DFT results

With HSE06 hybrid DFT, we obtain for F replacing O complexed with Ge replacing Ga in monoclinic Ga2O3 a net spin moment (charge +2) of 0 μB and a net spin moment (charge 0) of 0 μB.

With r2SCAN meta-GGA, we obtain for Ta2NbAu (Cmmm) a calculated band gap with spin-orbit coupling of 0.00 eV.

Calculations on Mo2NiRh9 (P-1) with r2SCAN meta-GGA yield a states at the Fermi level per eV per atom of its element (Mo 4d) of 0.79, a states at the Fermi level per eV per atom of its element (Ni 3d) of 0.99 and a states at the Fermi level per eV per atom of its element (Rh 4d) of 1.02.

With r²SCAN + spin-orbit coupling, we obtain for Ni12PtSb3 (P4/mmm) a spin magnetisation of 0.11 T.